When BaZn2Si in Cmcm is calculated with PET-OMat-S (machine-learned potential), the lowest optical phonon at the zone centre (negative if imaginary) is 53.90 cm⁻¹. We ran r²SCAN+U on SrGa2UBr8 in P2/m and found that its hole mass (at 6° from c) is 1.5 m_e, its hole mass (at 6° from the normal to the bc plane) is 3.2 m_e and its hole mass (along b) is 26 m_e. We ran PBEsol0+SOC on Cu4Zr2Se3S3 in Cm and found that its volume is 19.5 Å³/atom. When Mg6Ni2Ga in Immm is calculated with r2SCAN, the mean Bader basin volume (Mg) is 8.1 Å³, the mean Bader basin volume (Ni) is 37.2 Å³ and the mean Bader basin volume (Ga) is 41.0 Å³.